LiMnVF6 (space group No. 102), 300 K by r2SCAN+U -> 50% thermal conductivity accumulation frequency at 100 nm grain size 70 cm-1, 90% thermal conductivity accumulation frequency at 100 nm grain size 213 cm-1
Sr2Mg6IrPd (space group No. 225) by r2SCAN -> volume per atom 26.3 A^3/atom
Ho5Tl3 (space group No. 193) by r2SCAN -> crystallographic density Dx 10.5 g/cm^3
Ca3CoC4 (space group No. 12) by r2SCAN -> elastic stiffness C11 235 GPa, elastic stiffness C12 10.1 GPa, elastic stiffness C13 46.8 GPa, elastic stiffness C22 134 GPa, elastic stiffness C23 49.2 GPa, elastic stiffness C33 113 GPa